VSn intermetallic in I4/mmm | GGA-PBEsol | unit-cell volume 149.0 Å³ | number of formula units Z 4 | volume per atom 18.62 Å³